- sphalerite (zinc sulphide), complex formed by Cl incorporated on the S sublattice and a Zn vacancy: HSE06 (remark: the host may rearrange around Cl_S–v_Zn(+1); shallow levels aren't counted) q$_{max}$ (most positive stable charge) 1 e
- Ba3PbFe2O9 [P-3m1]: r2SCAN+U density of states at the Fermi level 0.14 per eV per atom
- Rh2IrAu [P4/mmm]: r2SCAN electric field gradient (EFG) V$_{zz}$ at rhodium nuclei -0.08 ×10²¹ V/m², EFG asymmetry parameter η at the Rh site 0.00
- Er6Zn23 [Fm-3m]: r2SCAN imaginary part of the dielectric constant due to interband transitions at 3 eV 17, imaginary part of the dielectric constant due to interband transitions at 5 eV 5.8